Calculated properties

C<sub>8</sub>H<sub>12</sub>FN<sub>7</sub>O<sub>3</sub> (P-1); r²SCAN+rVV10; field gradient Vzz (F): 28.5 ×10²¹ V/m²; field gradient's asymmetry (F): 0.07
MnFeSi (P-62m); DFT (r2SCAN); field gradient Vzz (Mn): 3.15 ×10²¹ V/m²; field gradient's asymmetry (Mn): 0.52; quadrupole coupling size (Mn): 25.1 MHz; highest NQR line (Mn): 7.19 MHz; field gradient Vzz (Fe): 1.85 ×10²¹ V/m²; field gradient's asymmetry (Fe): 0.64
Co<sub>2</sub>F<sub>8</sub>LiNi (Cmmm); r²SCAN+U; field gradient Vzz (Li): -0.04 ×10²¹ V/m²; field gradient Vzz (Ni): 0.47 ×10²¹ V/m²; field gradient's asymmetry (Ni): 0.20; quadrupole coupling size (Ni): 1.84 MHz; highest NQR line (Ni): 0.927 MHz; field gradient Vzz (Co): 11.5 ×10²¹ V/m²
KTlAgI3 (P21/m); r²SCAN+rVV10; field gradient Vzz (Ag): 0.87 ×10²¹ V/m²; field gradient's asymmetry (Ag): 0.92
LiTl3U2Se6 (C2/m); r²SCAN+rVV10; field gradient Vzz (Li): -0.02 ×10²¹ V/m²
CsPd2F5 (Imma); DFT (r2SCAN); field gradient Vzz (Cs): -5.47 ×10²¹ V/m²; field gradient's asymmetry (Cs): 0.98; quadrupole coupling size (Cs): 0.454 MHz; highest NQR line (Cs): 0.087 MHz
Ga<sub>3</sub>MoNi<sub>12</sub> (P4/mmm); DFT (r2SCAN); field gradient Vzz (Mo): 3.89 ×10²¹ V/m²; field gradient's asymmetry (Mo): 0.00; quadrupole coupling size (Mo): 2.07 MHz; highest NQR line (Mo): 0.621 MHz
AgS<sub>2</sub>V (P-6m2); DFT (r2SCAN); field gradient Vzz (S): 3.31 ×10²¹ V/m²; field gradient's asymmetry (S): 0.13; quadrupole coupling size (S): 5.56 MHz; highest NQR line (S): 2.79 MHz